DFT (PBEsol) gives Zn5S2Te3 (Imm2) a transverse acoustic velocity vT in polycrystalline form of 2.268 km s⁻¹ and a Debye temperature ΘD from the average sound velocity of 260.9 K.

DFT (r2SCAN) predicts that GaCuTiMg (Pmmm, orthorhombic) has a transverse acoustic velocity vT in polycrystalline form of 2.821 km s⁻¹ and a Debye temperature ΘD from the average sound velocity of 377.0 K.

DFT (PBEsol) predicts that V2TaN (C2/m, monoclinic) has a transverse acoustic velocity vT in polycrystalline form of 3.395 km s⁻¹ and a Debye temperature ΘD from the average sound velocity of 491.4 K.

GFN1-xTB (tight binding) predicts that PbAg2Br4 (C2/m, monoclinic) (remark: doubtful: it relaxed to a cell whose proportions differ from the given one's by over 8%) has a transverse acoustic velocity vT in polycrystalline form of 1.205 km s⁻¹ and a Debye temperature ΘD from the average sound velocity of 129.9 K.

DFT (r2SCAN) gives NiB (I41/amd, tetragonal) a transverse acoustic velocity vT in polycrystalline form of 3.989 km s⁻¹ and a Debye temperature ΘD from the average sound velocity of 667.0 K.

PET-OMat-S (machine-learned potential) gives Al3CuNiPdZrHf2 (Pm, monoclinic) a transverse acoustic velocity vT in polycrystalline form of 2.524 km s⁻¹ and a Debye temperature ΘD from the average sound velocity of 329.3 K.

DFT (PBEsol) gives Ag4K3RbSe4 (I4mm, tetragonal) a transverse acoustic velocity vT in polycrystalline form of 1.637 km s⁻¹ and a Debye temperature ΘD from the average sound velocity of 184.5 K.

hybrid DFT (HSE06) gives Ir2MnTa (I-4m2, tetragonal) (remark: not the ground state) a transverse acoustic velocity vT in polycrystalline form of 2.143 km s⁻¹ and a Debye temperature ΘD from the average sound velocity of 290.8 K.